Simulation summary

In3As2Sb [I-4m2]; PET-OMAD-S (machine-learned potential); lowest optical phonon frequency at Γ (imaginary shown as negative): 40.75 1/cm; orientation-averaged linear thermal expansion coefficient αL(300 K): 5.710 ×10⁻⁶ K⁻¹; heat-capacity-weighted average of the mode Grüneisen parameters at 300 K: 0.623; heat capacity Cp at 300 K: 144.18 J/(mol K); entropy at 298.15 K: 248.10 J/(mol K)
CaCoSn [P4/nmm]; r²SCAN+rVV10; distance to the convex hull: 180 meV per atom; cohesive energy (E_coh): 3.89 eV/atom; total density of states (TDOS) at EF: 0.41 per eV per atom; bare Sommerfeld coefficient: 2.88 mJ/(mol K²); mass per unit volume: 5.30 g/cc; ΔHf (incl. SOC): -0.335 eV/atom
N1 O1 Y2 [No. 166]; DFT-r2SCAN; distance to the convex hull: 27 meV per atom; cohesive energy (E_coh): 6.56 eV/atom; total density of states (TDOS) at EF: 0.25 per eV per atom; bare Sommerfeld coefficient: 2.32 mJ/(mol K²); mass per unit volume: 6.08 g/cc
GaV4N2S [P-6m2]; DFT-r2SCAN; distance to the convex hull: 135 meV per atom; cohesive energy (E_coh): 5.23 eV/atom; total density of states (TDOS) at EF: 0.67 per eV per atom; bare Sommerfeld coefficient: 12.64 mJ/(mol K²); mass per unit volume: 5.82 g/cc
C2 F3 Li1 N4 Pr2 [No. 15]; DFT-r2SCAN; constant-volume heat capacity (Cv, 50 K): 34 J/(mol K); constant-volume heat capacity (Cv, 100 K): 102 J/(mol K); constant-volume heat capacity (Cv, 200 K): 186 J/(mol K); constant-volume heat capacity (Cv, 298 K): 222 J/(mol K); constant-volume heat capacity (Cv, 600 K): 263 J/(mol K); constant-volume heat capacity (Cv, 1000 K): 282 J/(mol K)
AlB2-type ScB2 [P6/mmm]; DFT-r2SCAN; orientation-averaged linear thermal expansion coefficient αL(300 K): 5.780 ×10⁻⁶ K⁻¹; heat-capacity-weighted average of the mode Grüneisen parameters at 300 K: 1.268; heat capacity Cp at 300 K: 48.99 J/(mol K); entropy at 298.15 K: 33.45 J/(mol K) [experimental value: linear thermal expansion coefficient 7.1 10⁻⁶/K (293 to 873 K, average over directions)]
As1 Eu1 Li1 [No. 62]; DFT-r2SCAN; distance to the convex hull: 0.0 meV per atom; cohesive energy (E_coh): 3.42 eV/atom; total density of states (TDOS) at EF: 0.13 per eV per atom; bare Sommerfeld coefficient: 0.96 mJ/(mol K²); mass per unit volume: 5.91 g/cc
Co1 Ni1 Ru1 [No. 156]; PBEsol+DMFT; γel: 34.08 mJ/(mol K²)
B3 N6 Na1 Sr4 [No. 229]; DFT-r2SCAN; constant-volume heat capacity (Cv, 50 K): 53 J/(mol K); constant-volume heat capacity (Cv, 100 K): 139 J/(mol K); constant-volume heat capacity (Cv, 200 K): 223 J/(mol K); constant-volume heat capacity (Cv, 298 K): 259 J/(mol K); constant-volume heat capacity (Cv, 600 K): 308 J/(mol K); constant-volume heat capacity (Cv, 1000 K): 330 J/(mol K)
La2 O4 Sr1 [No. 227]; first-order quasi-harmonic phonons in HSE06 (with r²SCAN's k-mesh correction); orientationally averaged CLTE at T = 300 K calculated with HSE06: 7.8 ×10⁻⁶ K⁻¹; HSE06 average coefficient of linear thermal expansion between 300 and 1000 K: 8.6 ×10⁻⁶ K⁻¹; HSE06 Grüneisen parameter γ at 300 K: 1.18; HSE06 thermal pressure coefficient at 300 K: 2.18 MPa/K; HSE06 bulk modulus (Reuss average) at 300 K: 92.4 GPa; heat capacity at constant pressure at 300 K by HSE06: 154.7 J/(mol K)
Fe1 Pd5 S1 [No. 123]; DFT-r2SCAN; distance to the convex hull: 38 meV per atom; cohesive energy (E_coh): 4.22 eV/atom; total density of states (TDOS) at EF: 0.47 per eV per atom; bare Sommerfeld coefficient: 7.70 mJ/(mol K²); mass per unit volume: 9.83 g/cc
Cu1 Ga1 Mn1 Ni1 [No. 216]; DFT-r2SCAN; distance to the convex hull: 41 meV per atom; cohesive energy (E_coh): 3.90 eV/atom; total density of states (TDOS) at EF: 0.43 per eV per atom; bare Sommerfeld coefficient: 4.04 mJ/(mol K²); mass per unit volume: 8.25 g/cc
amorphous Co65Fe22Nb13 (at.%); DFT-r2SCAN (remark: a learned potential made the glass; some cells are partly ordered); vibrational contribution to the entropy at 300 K: 3.68 k_B per atom; zero-point energy: 35.1 meV per atom
Ga1 Ni1 Te2 [No. 122]; r²SCAN+rVV10; distance to the convex hull: 114 meV per atom; cohesive energy (E_coh): 3.46 eV/atom; total density of states (TDOS) at EF: 0.55 per eV per atom; bare Sommerfeld coefficient: 5.16 mJ/(mol K²); mass per unit volume: 6.20 g/cc; ΔHf (incl. SOC): -0.212 eV/atom
Ca2 O4 Zr1 [No. 55]; r²SCAN, harmonic, at constant volume; harmonic heat capacity CV at 298 K (r2SCAN): 139.3 J/(mol K)
calcium scandium germanate garnet (Ca3Sc2Ge3O12); DFT-r2SCAN; constant-volume heat capacity (Cv, 50 K): 36 J/(mol K); constant-volume heat capacity (Cv, 100 K): 138 J/(mol K); constant-volume heat capacity (Cv, 200 K): 292 J/(mol K); constant-volume heat capacity (Cv, 298 K): 372 J/(mol K); constant-volume heat capacity (Cv, 600 K): 458 J/(mol K); constant-volume heat capacity (Cv, 1000 K): 484 J/(mol K)
CaGa [Cmcm]; DFT-r2SCAN; constant-volume heat capacity (Cv, 50 K): 18.0 J/(mol K); constant-volume heat capacity (Cv, 100 K): 36.4 J/(mol K); constant-volume heat capacity (Cv, 200 K): 45.8 J/(mol K); constant-volume heat capacity (Cv, 298 K): 48.0 J/(mol K); constant-volume heat capacity (Cv, 600 K): 49.4 J/(mol K); constant-volume heat capacity (Cv, 1000 K): 49.8 J/(mol K)
SnSi3 [Fmm2]; PET-OMAD-S (machine-learned potential); lowest optical phonon frequency at Γ (imaginary shown as negative): 94.08 1/cm; orientation-averaged linear thermal expansion coefficient αL(300 K): 3.607 ×10⁻⁶ K⁻¹; heat-capacity-weighted average of the mode Grüneisen parameters at 300 K: 0.491; heat capacity Cp at 300 K: 85.92 J/(mol K); entropy at 298.15 K: 107.20 J/(mol K)
Ag3Sn with Zn substituted for 5 of the 18 Ag atoms and Al for 1 of the 6 Sn atoms; DFT-r2SCAN; volume change vs. the unreacted elements: -3.45 %; formation energy: 0.0290 eV/atom; ΔE vs. competing phases: 0.050 eV/atom
(0001)-oriented Cu3 Pd3 Pt1 surface [No. 148], 8.7-Å-thick slab; PBEsol+DMFT; γel: 16.023 mJ/(mol K²)
Ca1 Ir2 Nb1 Ta1 [No. 119]; DFT-r2SCAN; distance to the convex hull: 2 meV per atom; cohesive energy (E_coh): 6.72 eV/atom; total density of states (TDOS) at EF: 0.55 per eV per atom; bare Sommerfeld coefficient: 6.45 mJ/(mol K²); mass per unit volume: 11.27 g/cc; ΔHf (incl. SOC): -0.583 eV/atom
Al4 As1 P2 Sb1 [No. 111]; DFT-PBEsol; lowest optical phonon frequency at Γ (imaginary shown as negative): 81.73 1/cm; orientation-averaged linear thermal expansion coefficient αL(300 K): 3.129 ×10⁻⁶ K⁻¹; heat-capacity-weighted average of the mode Grüneisen parameters at 300 K: 0.438; heat capacity Cp at 300 K: 173.60 J/(mol K); entropy at 298.15 K: 209.84 J/(mol K)
Co4 La1 Sn2 Y2 [No. 12]; PBEsol+DMFT; γel: 53.712 mJ/(mol K²)
HfCo4P2 [P42/mnm]; DFT-r2SCAN; distance to the convex hull: 66 meV per atom; cohesive energy (E_coh): 5.23 eV/atom; total density of states (TDOS) at EF: 0.53 per eV per atom; bare Sommerfeld coefficient: 8.68 mJ/(mol K²); mass per unit volume: 9.55 g/cc; ΔHf (incl. SOC): -0.650 eV/atom
(0001)-oriented Ni2 Se3 surface [No. 167], 10.4-Å-thick slab; PBEsol+DMFT; γel: 11.965 mJ/(mol K²)
Cd1 Pd5 Se1 [No. 123]; DFT-r2SCAN; distance to the convex hull: 0.0 meV per atom; cohesive energy (E_coh): 3.76 eV/atom; total density of states (TDOS) at EF: 0.34 per eV per atom; bare Sommerfeld coefficient: 5.60 mJ/(mol K²); mass per unit volume: 10.47 g/cc
Te4 Zr3 [No. 12]; r²SCAN+rVV10; distance to the convex hull: 14 meV per atom; cohesive energy (E_coh): 5.06 eV/atom; total density of states (TDOS) at EF: 0.51 per eV per atom; bare Sommerfeld coefficient: 8.40 mJ/(mol K²); mass per unit volume: 6.83 g/cc; ΔHf (incl. SOC): -1.056 eV/atom
Au1 Co1 P1 [No. 129], at the lattice parameters of RhCoP; PBEsol+DMFT; γel: 5.820 mJ/(mol K²)
Ag2 In1 [No. 63]; DFT-r2SCAN; distance to the convex hull: 5 meV per atom; cohesive energy (E_coh): 2.76 eV/atom; total density of states (TDOS) at EF: 0.27 per eV per atom; bare Sommerfeld coefficient: 1.89 mJ/(mol K²); mass per unit volume: 9.67 g/cc
hafnium dodecaboride (HfB12) [No. 225]; DFT-r2SCAN; distance to the convex hull: 52 meV per atom; cohesive energy (E_coh): 6.40 eV/atom; total density of states (TDOS) at EF: 0.10 per eV per atom; bare Sommerfeld coefficient: 2.9 mJ/(mol K²); mass per unit volume: 5.11 g/cc; ΔHf (incl. SOC): -0.193 eV/atom
Mo2 Nb1 Se6 [No. 8]; PBEsol+DMFT; γel: 10.494 mJ/(mol K²)
Ag2 Ca1 Zn1 [No. 63]; DFT-r2SCAN; distance to the convex hull: 43 meV per atom; cohesive energy (E_coh): 2.54 eV/atom; total density of states (TDOS) at EF: 0.38 per eV per atom; bare Sommerfeld coefficient: 3.56 mJ/(mol K²); mass per unit volume: 6.21 g/cc